{"formula": "K3AsP2", "sg": "C2/c", "xc": "MACE-MPA-0+D3(BJ) (machine-learned potential)", "cell volume V [Å³]": 776.5, "number of atoms in the cell": 24, "volume per atom [Å³]": 32.35}
{"formula": "tetragonal Bi2AsN", "sg": "P4/mmm", "xc": "optB88-vdW", "cell volume V [Å³]": 90.81, "number of atoms in the cell": 4}
{"formula": "tetragonal TaCo3", "sg": "I4/mmm", "xc": "r²SCAN", "cell volume V (Z = 4) [Å³]": 187.5}
{"formula": "hexagonal ZrNiGe", "sg": "P6_3mc", "xc": "LDA", "cell volume V (Z = 2) [Å³]": 91.50}
{"formula": "triclinic AgIrBr2F4", "sg": "P-1", "xc": "r²SCAN", "cell volume V [Å³]": 145.4, "number of formula units Z": 1}
{"formula": "orthorhombic ZrTiC2", "sg": "Pmmn", "xc": "HSE06", "cell volume V (8 atoms) [Å³]": 91.88}
{"formula": "antifluorite disilver telluride", "xc": "PBE", "cell volume V [Å³]": 305.9, "number of atoms in the cell": 12}
{"formula": "Ta2Se3", "sg": "P21/m", "xc": "PBEsol", "cell volume V [Å³]": 193.6, "number of formula units Z": 2, "volume per atom [Å³]": 19.36}
{"formula": "corundum-type In2O3", "sg": "R-3c", "xc": "PBEsol", "cell volume V (hexagonal axes) [Å³]": 381.4, "number of atoms in the cell": 30}
{"formula": "tetragonal Hf2PdPt5", "sg": "I4/mmm", "xc": "HSE06", "cell volume V [Å³]": 255.5, "number of atoms in the cell": 16}
{"formula": "rhombohedral Zr2Si3CGe4", "sg": "R3m", "xc": "PET-MAD-S 1.6 (machine-learned potential)", "cell volume V (hexagonal axes) [Å³]": 548.3, "number of formula units Z": 3}
{"formula": "tetragonal ScZr2Si", "sg": "I-4m2", "xc": "LDA", "cell volume V (Z = 2) [Å³]": 149.1}
{"formula": "rhombohedral Mg4SSeTe2", "sg": "R3m", "xc": "PET-OMAD-S (machine-learned potential)", "cell volume V (hexagonal axes, 24 atoms) [Å³]": 685.5, "volume per atom [Å³]": 28.56}
{"formula": "monoclinic thallium gallium selenide", "xc": "r2SCANh", "cell volume V (64 atoms) [Å³]": 1830}
{"formula": "orthorhombic TaW5", "sg": "Cmmm", "xc": "CHGNet 0.3.0 (machine-learned potential)", "cell volume V (12 atoms) [Å³]": 197.5}
{"formula": "cubic Y2Ir6B", "sg": "Fm-3m", "xc": "HSE06", "cell volume V (Z = 4) [Å³]": 544.4}